- Cu2MnI4 (P-42m): r²SCAN+U+rVV10 Mn NQCC (absolute value) 0.249 MHz, highest NQR transition frequency for Mn 0.075 MHz, main component V_zz of the EFG tensor at I -22.6 ×10²¹ V/m², EFG asymmetry parameter η at the I site 0.10, I NQCC (absolute value) 376 MHz, highest NQR transition frequency for I 113 MHz